First-principles data

Ga2 Mg1 Pt1 Sr1 (space group Imm2) by DFT-r2SCAN -> 44 component of the elastic stiffness tensor in Voigt notation 35.2 GPa, 55 component of the elastic stiffness tensor in Voigt notation 30.3 GPa, 66 component of the elastic stiffness tensor in Voigt notation 26.0 GPa
As3 In2 Rb2 (space group C2/m) by r2SCAN+rVV10 -> density of electronic states at εF 0.091 per eV per atom